Simulation summary

At the PBEsol+DMFT level, GaRu₂Hf (space group Immm) shows a γ of 10.080 mJ/(mol K²).
At the DFT-r2SCAN level, amorphous Co80Nb20 (remark: a learned potential made the glass) shows a vibrational entropy at 300 K of 3.70 k_B per atom and a zero-point vibrational energy (ZPVE) of 34.6 meV/atom.
According to DFT-r2SCAN, Ir₂NiCo₂ (space group P-1) has an E above hull of 42 meV/atom, a cohesive energy per atom of 5.64 eV/atom, a total density of states (TDOS) at E_F of 0.96 per eV per atom, a bare electronic specific heat coefficient γ of 11.30 mJ/(mol K²), a ρ of 15.13 g/cm^3 and a ΔH_f (incl. SOC) of 0.021 eV/atom.
According to a learned potential, quasi-harmonic to first order, at constant pressure, without any electrons' part, on a structure that the potential relaxed and DFT didn't, MoB3 (space group R-3m) has a MLIP-predicted specific heat at constant pressure at 300 K of 58.8 J/(mol K).
According to DFT-r2SCAN, AgRh₂La₂ (space group Immm) has an E above hull of 40 meV/atom, a cohesive energy per atom of 4.94 eV/atom, a total density of states (TDOS) at E_F of 0.63 per eV per atom, a bare electronic specific heat coefficient γ of 7.40 mJ/(mol K²) and a ρ of 8.75 g/cm^3.
According to DFT-r2SCAN, GaIrNiHf (space group F-43m) has an E above hull of 56 meV/atom, a cohesive energy per atom of 5.94 eV/atom, a total density of states (TDOS) at E_F of 0.16 per eV per atom, a bare electronic specific heat coefficient γ of 1.48 mJ/(mol K²), a ρ of 13.93 g/cm^3 and a ΔH_f (incl. SOC) of -0.688 eV/atom.
At the DFT-r2SCAN level, In₅ZnPd₆ (space group Immm) shows an E above hull of 16 meV/atom, a cohesive energy per atom of 3.73 eV/atom, a total density of states (TDOS) at E_F of 0.31 per eV per atom, a bare electronic specific heat coefficient γ of 8.9 mJ/(mol K²) and a ρ of 10.47 g/cm^3.
At the r²SCAN+U level, Ta₃MnBa₄O₁₂ (space group Im-3m) shows an E above hull of 42 meV/atom, a total density of states (TDOS) at E_F of 0.17 per eV per atom, a bare electronic specific heat coefficient γ of 8.0 mJ/(mol K²), a ρ of 7.97 g/cm^3 and a ΔH_f (incl. SOC) of -3.223 eV/atom.
According to DFT-r2SCAN, Ba4CaHf3O12 (space group Im-3m) has an E above hull of 125 meV/atom, a cohesive energy per atom of 6.42 eV/atom, a total density of states (TDOS) at E_F of 0.54 per eV per atom, a bare electronic specific heat coefficient γ of 25.6 mJ/(mol K²), a ρ of 7.19 g/cm^3 and a ΔH_f (incl. SOC) of -3.250 eV/atom.
At the PBEsol+DMFT level, CuRu₂Hf₃ (space group P4/mmm) shows a γ of 6.714 mJ/(mol K²).
According to DFT-r2SCAN, PtYP (space group P6₃/mmc) has an E above hull of 0.0 meV/atom, a cohesive energy per atom of 5.91 eV/atom, a total density of states (TDOS) at E_F of 0.32 per eV per atom, a bare electronic specific heat coefficient γ of 2.25 mJ/(mol K²), a ρ of 9.19 g/cm^3 and a ΔH_f (incl. SOC) of -1.505 eV/atom.
At the a learned potential, harmonic, on a structure that the potential relaxed and DFT didn't level, Mo₂WTi₃B₄ (space group Amm2) (element: B) shows a MLIP ratio of the top to the bottom of the first phonon gap (1 if gapless) of 1.3, a zero-point vibrational energy (ZPVE) from a machine-learning interatomic potential of 69.2 meV/atom, a vibrational entropy at 298 K from a machine-learning potential of 166 J/(mol K), an average vibrational frequency of B from a machine-learning potential of 546 cm-1 and a MLIP-predicted per-axis RMS thermal displacement of B atoms at 298 K of 0.063 Å.
According to DFT-r2SCAN, Ir₃Rh₂S₈ (space group C2/m) has an E above hull of 93 meV/atom, a cohesive energy per atom of 4.77 eV/atom, a total density of states (TDOS) at E_F of 0.47 per eV per atom, a bare electronic specific heat coefficient γ of 14.4 mJ/(mol K²), a ρ of 7.80 g/cm^3 and a ΔH_f (incl. SOC) of -0.467 eV/atom.
According to PBEsol+DMFT, a Mn₂NbZr(110) slab (space group P4/mmm) (d_slab = 4.3 Å) has a γ of 52.96 mJ/(mol K²).
At the PBEsol+DMFT level, IrCoLuGe₂ (space group I-4m2) shows a γ of 5.685 mJ/(mol K²).
At the PBEsol+DMFT level, CoMn2S4 (space group C2/m) (remark: not the ground state) shows a γ of 63.000 mJ/(mol K²).
At the PBEsol+DMFT level, CoGe₂ (space group Fm-3m) shows a γ of 3.531 mJ/(mol K²).
According to DFT-r2SCAN, SnZnMg₆ (space group P4/mmm) has an E above hull of 58 meV/atom, a cohesive energy per atom of 1.95 eV/atom, a total density of states (TDOS) at E_F of 0.37 per eV per atom, a bare electronic specific heat coefficient γ of 6.96 mJ/(mol K²), a ρ of 3.26 g/cm^3 and a ΔH_f (incl. SOC) of -0.071 eV/atom.
According to PBEsol+DMFT, a Zr₃Fe₂Si₄(010) slab (space group C2/m) (d_slab = 3.9 Å) has a γ of 21.213 mJ/(mol K²).
At the r²SCAN+rVV10 level, a-Si₀.₆₄Ca₀.₃₆O₁.₀₁₇N₀.₄₁₅ (remark: a learned potential made the glass) shows a vibrational entropy at 300 K of 1.85 k_B per atom and a zero-point vibrational energy (ZPVE) of 92.2 meV/atom.
According to PBEsol+DMFT, Ga₂Ti₃Zr₃P (space group P-62m) has a γ of 15.399 mJ/(mol K²).
According to PBEsol+DMFT, Rh₃W (space group P6₃/mmc) has a γ of 7.944 mJ/(mol K²).
At the harmonic phonons (r²SCAN+U, with PBEsol+U's Born charges) level, double perovskite TiCoPr₂O₆ shows a lattice vibrational entropy at 298 K from r²SCAN+U harmonic phonons of 209 J/(mol K), a r2SCAN+U harmonic constant-volume heat capacity at 298 K of 200 J/(mol K), a lowest vibrational frequency among modes that double the unit cell (r2SCAN with Hubbard U, negative for an unstable mode) of 64 cm-1, a high-to-low edge ratio of the lowest vibrational band gap in r2SCAN with a Hubbard U correction (1 if no gap exists) of 1.1, an ω_max(Γ) (r2SCAN+U, no LO-TO splitting) of 697 cm-1 and a lowest phonon frequency ω_min in r2SCAN+U (negative if imaginary, otherwise set to 0) of 0 cm-1.
At the DFT-r2SCAN level, Cu₃PtCa₃ (space group C2/m) shows an E above hull of 88 meV/atom, a cohesive energy per atom of 3.71 eV/atom, a total density of states (TDOS) at E_F of 0.32 per eV per atom, a bare electronic specific heat coefficient γ of 5.39 mJ/(mol K²), a ρ of 5.56 g/cm^3 and a ΔH_f (incl. SOC) of -0.325 eV/atom.